First-principles data

Formula	Space group	Functional	Result
Rb2CuV2O4(PO4)2	P21/c	r2SCAN+U	electrons per atom (filled shells, P 3p) 1.0; band centre from the valence band top (filled shells, P 3p) -5.44 eV; electrons per atom (filled shells, O 2p) 4.9; band centre from the valence band top (filled shells, O 2p) -2.63 eV
RuNiCu<sub>3</sub>Al<sub>5</sub>	P4mm, #99	r²SCAN	density of states within about 0.2 eV of the Fermi level 0.205 states/eV per atom; elastic constant C12 131.0 GPa; elastic constant C13 115.5 GPa; elastic constant C44 116.1 GPa
Zr<sub>6</sub>CoGe<sub>2</sub>	P-62m, #189	r²SCAN	unscreened plasma energy of free electrons 3.20 eV; least unscreened plasma energy over polarisations 2.46 eV; lowest plasmon 17.27 eV; plasmonic quality −ε1/ε2 at 633 nm 0.05; sunlight absorbed by an opaque piece 42 %; daylight through a 10 nm film 24 %
NaLi<sub>2</sub>BiBr<sub>6</sub>	R-3, #148	PET-OMat-S (machine-learned potential)	lowest optical phonon at the zone centre (negative if imaginary) 46.84 cm⁻¹